Co<sub>2</sub>Fe<sub>3</sub>Pt [P-3m1] by EAM (force field) => volume of the conventional unit cell (6 atoms) 68.82 Å³